B1 HfN
functional: optB86b-vdW
cell volume (Z = 4): 92.09 Å³
volume per atom: 11.51 Å³

Ga2O(CN2)2 [P-3c1]
functional: r2SCAN+rVV10
cell volume (54 atoms): 570.8 Å³

BaNi2S2 [I4/mmm]
functional: DFT (r2SCAN)
cell volume (Z = 2): 180.5 Å³

TaPtCuZn [F-43m]
functional: DFT (r2SCAN)
cell volume (Z = 4): 234.4 Å³